{"formula": "Li4SrAs2", "sg": "R-3m", "xc": "PET-MAD-S 1.6 (machine-learned potential)", "unit-cell volume (hexagonal axes) [Å³]": 402.8, "number of formula units Z": 3}
{"formula": "Nb2OsH2", "sg": "I4/mmm", "xc": "DFT (r2SCAN)", "cell volume V (Z = 2) [Å³]": 111.1}
{"formula": "Ti2Ni21C6", "sg": "Fm-3m", "xc": "DFT (PBE)", "cell volume [Å³]": 1118, "number of formula units Z": 4}
{"formula": "ZrW2O8", "sg": "P213", "xc": "vdW-DF-cx", "cell volume V (Z = 4) [Å³]": 784.5, "volume per atom [Å³]": 17.83}
{"formula": "TiWFe4Al2", "sg": "I41/amd", "xc": "DFT (r2SCAN)", "unit cell volume [Å³]": 385.9, "number of atoms in the cell": 32}
{"formula": "Cs2ZnGe3S8", "sg": "P21/c", "xc": "B3LYP", "remark": "it relaxed far from the starting structure", "unit cell volume [Å³]": 1832, "number of formula units Z": 4, "volume per atom [Å³]": 32.72}
{"formula": "Al2In3P3Sb2", "sg": "Cm", "xc": "DFT (PBEsol)", "unit cell volume [Å³]": 531.7, "number of atoms in the cell": 20}
{"formula": "BiSbTe5", "sg": "Cm", "xc": "vdW-DF3-opt1", "unit cell volume [Å³]": 489.2, "number of formula units Z": 2}
{"formula": "C10H22O2Sn", "sg": "P-1", "xc": "r2SCAN+rVV10", "unit-cell volume [Å³]": 590.8, "number of formula units Z": 2}
{"formula": "Ge(PO4)(OH)", "sg": "P21/c", "xc": "DFT (r2SCAN)", "conventional cell volume (32 atoms) [Å³]": 306.6, "volume per atom [Å³]": 9.580}
{"formula": "CoNiSi4", "sg": "P4/mmm", "xc": "GFN1-xTB (tight binding)", "unit cell volume (Z = 1) [Å³]": 85.04}
{"formula": "FeBe4Si", "sg": "F-43m", "xc": "DFT (r2SCAN)", "unit cell volume [Å³]": 196.1, "number of atoms in the cell": 24}
{"formula": "MgHfO3", "sg": "R-3", "xc": "MACE-MPA-0 (machine-learned potential)", "volume of the unit cell (hexagonal axes, 30 atoms) [Å³]": 354.3, "volume per atom [Å³]": 11.81}
{"formula": "PtAl5", "sg": "P-3m1", "xc": "WC", "unit cell volume (6 atoms) [Å³]": 95.28}
{"formula": "K9Te", "sg": "P4/nmm", "xc": "DFT (r2SCAN)", "cell volume V [Å³]": 1372, "number of atoms in the cell": 20, "volume per atom [Å³]": 68.61}
{"formula": "CaScSe2", "sg": "R-3m", "xc": "r2SCAN+SOC", "conventional cell volume (hexagonal axes, 12 atoms) [Å³]": 273.5}
{"formula": "Pt2AlIn2", "sg": "Cm", "xc": "PET-OMat-S (machine-learned potential)", "unit cell volume [Å³]": 195.0, "number of atoms in the cell": 10}
{"formula": "LiVPO4", "sg": "P4122", "xc": "r2SCAN+U", "cell volume V (Z = 4) [Å³]": 261.0}
{"formula": "Ni2NbO3F3", "sg": "Pmn21", "xc": "r2SCAN+U", "conventional cell volume (Z = 2) [Å³]": 205.9}
{"formula": "Li3Zn", "sg": "Fm-3m", "xc": "WC", "cell volume (Z = 4) [Å³]": 244.6, "volume per atom [Å³]": 15.29}
{"formula": "CrAu5", "sg": "C2/m", "xc": "DFT (PBEsol)", "unit cell volume [Å³]": 199.1, "number of atoms in the cell": 12}
{"formula": "Na2O6IBr", "sg": "Cm", "xc": "MACE-MPA-0 (machine-learned potential)", "unit-cell volume [Å³]": 446.5, "number of atoms in the cell": 20}
{"formula": "K2Pd3Se4", "sg": "Fmmm", "xc": "HISS", "volume of the unit cell [Å³]": 948.9, "number of atoms in the cell": 36, "volume per atom [Å³]": 26.36}
{"formula": "Ca2CoTaO6", "sg": "P21/m", "xc": "r2SCAN+U", "cell volume (20 atoms) [Å³]": 232.4}